K₃CaPu₂O₉ (space group Cm) by r2SCAN+U => conventional cell volume 463.5 Å³, number of atoms in the cell 30
Ti₃Al (space group Pm3̄n) by GGA-PBEsol => conventional cell volume (Z = 2) 129.6 Å³, volume per atom 16.21 Å³
MgZnO₂ (space group P3m1) by PBE+D3 => conventional cell volume 97.61 Å³, number of atoms in the cell 8, volume per atom 12.20 Å³
gamma-InSe (space group R3m) by DFT-LDA => conventional cell volume (hexagonal axes, 12 atoms) 338.5 Å³, volume per atom 28.21 Å³
Li₃Mg₆TiTaO₁₂ (space group F222) by r²SCAN => conventional cell volume (92 atoms) 882.3 Å³
SrGa2Br8 (space group C2/m) by r2SCAN+rVV10 => conventional cell volume 740.7 Å³, number of formula units Z 2
BaZrN₂ (space group P4/nmm) by PET-OMat-S (machine-learned potential) => conventional cell volume 148.8 Å³, number of atoms in the cell 8, volume per atom 18.60 Å³
M-YNbO₄ by GGA-PBEsol => conventional cell volume (24 atoms) 289.6 Å³
Ba₃SiTeSe₄ (space group P4/ncc) by r²SCAN => conventional cell volume (36 atoms) 1181 Å³
InTeCl (space group Pmmn) by optB86b-vdW => conventional cell volume (6 atoms) 182.2 Å³
GaAl₄P₄Bi (space group R3m) by GGA-PBEsol => conventional cell volume (hexagonal axes) 666.6 Å³, number of formula units Z 3
Pt3Cu5 (space group Cmmm) by SevenNet-l3i5 (machine-learned potential) => conventional cell volume (16 atoms) 214.2 Å³
SrNi₆As₂ (space group P4/mmm) by r²SCAN => conventional cell volume (Z = 1) 134.4 Å³
La₂GeTe (space group P6₃/mmc) by r²SCAN => conventional cell volume (Z = 2) 267.9 Å³
TlPO₃ (space group P4̄2₁c) by r²SCAN => conventional cell volume (Z = 8) 646.0 Å³
Cd₄HgS₂Te₃ (space group Cm) by r²SCAN => conventional cell volume 622.1 Å³, number of formula units Z 2
Nb6MoOs (space group Pmmm) by MACE-MPA-0 (machine-learned potential) => conventional cell volume (Z = 1) 138.5 Å³, volume per atom 17.31 Å³
Mg5OsP2H6 (space group R-3m) by r²SCAN => conventional cell volume (hexagonal axes) 519.1 Å³, number of formula units Z 3
SrLiZn₂Ga (space group Imm2) by HSE => conventional cell volume (Z = 2) 217.4 Å³, volume per atom 21.74 Å³
Ba₂CrN₃ (space group P1̄) by r²SCAN => conventional cell volume (12 atoms) 215.5 Å³
Ti₁₅SnS₃₂ (space group R3̄m) by r2SCANh => conventional cell volume (hexagonal axes) 2874 Å³, number of formula units Z 3
CuSn₂As₃ (space group Cc) by r2SCAN+rVV10 => conventional cell volume 605.5 Å³, number of atoms in the cell 24
TiHfO4 (space group I41/a) by DFT-LDA => conventional cell volume 244.5 Å³, number of formula units Z 4
CsPbCl2I (space group Pmmm) by PET-MAD-S 1.6 (machine-learned potential) => conventional cell volume (10 atoms) 412.4 Å³
Cd₅S₃Se₂ (space group R3m) by PET-MAD-S 1.6 (machine-learned potential) => conventional cell volume (hexagonal axes) 801.0 Å³, number of formula units Z 3
cubic Cs₂AgInCl₆ by GGA-PBEsol => conventional cell volume (Z = 4) 1120 Å³, volume per atom 27.99 Å³
PaSbO₅ (space group Cmce) by r²SCAN => conventional cell volume (56 atoms) 781.8 Å³, volume per atom 13.96 Å³
AgCuCd (space group Imma) by GGA-PBEsol => conventional cell volume (Z = 4) 196.6 Å³
ZrTiSe (space group P4/nmm) by r²SCAN => conventional cell volume 119.5 Å³, number of formula units Z 2
Mn3CoSi4 (space group R3) by r²SCAN => conventional cell volume (hexagonal axes) 276.0 Å³, number of formula units Z 3
BaSrAuP (space group F4̄3m) by r2SCANh => conventional cell volume (16 atoms) 457.7 Å³
ScAl2N3 (space group P3m1) by GGA-PBEsol => conventional cell volume 70.14 Å³, number of formula units Z 1